Ba3Be3As2PH3 in R3, no. 146, (10-10)-plane biaxial strain: +1.6% / DFT-HSE06 / theoretical direct gap Eg,dir: 2.644 eV / elastic strain energy: 3.466 meV atom⁻¹ / average in-plane stress (tensile positive): 1.944 GPa
Zn2STe in P3m1, no. 156 / DFT-PBEsol / theoretical direct gap Eg,dir: 0.360 eV
BaCu2HfSe4 in I222, no. 23 / HISS / theoretical direct gap Eg,dir: 2.697 eV / hole effective mass (harmonic mean over directions): 0.520 m_0
SrO3 in Aea2, no. 41, +1.5% [100]/[010] shear strain / DFT-PBEsol / theoretical direct gap Eg,dir: 2.255 eV
CdSiP2 in I-42d, no. 122, (001)-plane biaxial strain: +1.5% / RS-DDH / theoretical direct gap Eg,dir: 1.804 eV [lab value: unstrained CdSiP2 (I-42d): smallest direct gap = 2.71 eV (300 K, reflectance spectra)]
BaCaSn2O6 in P4/mmm / DFT-HSE06 / theoretical direct gap Eg,dir: 3.132 eV
CaFI in P4/nmm, no. 129 / DFT-HSE06 / theoretical direct gap Eg,dir: 5.602 eV
Rb2SnSeTe in P21/m, no. 11 / LDA (VWN) / theoretical direct gap Eg,dir: 1.103 eV
MnAlB in C2/m, no. 12, (001)-plane biaxial strain: +2.4% / DFT-HSE06 / theoretical direct gap Eg,dir: 1.024 eV / elastic strain energy: 13.69 meV atom⁻¹ / average in-plane stress (tensile positive): 8.692 GPa
C8H18N2O4 in C2/m, no. 12 / ωB97X / theoretical direct gap Eg,dir: 12.08 eV
CaNiF6 in R-3, no. 148, under uniaxial strain of +1.5% in the [1-100] direction / DFT-HSE06 / theoretical direct gap Eg,dir: 4.394 eV
WAlO4 in C2/m, no. 12, under biaxial strain of +2.4% in the (001) plane, other dimensions fixed / DFT-HSE06 / theoretical direct gap Eg,dir: 2.358 eV / elastic strain energy: 20.55 meV atom⁻¹ / average in-plane stress (tensile positive): 13.70 GPa
SrCaZn2Cl8 in I-4, no. 82, +3.6% [001]/[110] shear strain / DD-PBE0 / theoretical direct gap Eg,dir: 7.353 eV
Ca2SnTe3 (10-10) surface in P-3m1, no. 164, 11.6 Å slab / MS1 / theoretical direct gap Eg,dir: 1.025 eV
KNbO3 in R-3, no. 148 / DD-r2SCANH / theoretical direct gap Eg,dir: 6.942 eV
In2C3N6 in C2/m / DFT-HSE06 / theoretical direct gap Eg,dir: 2.897 eV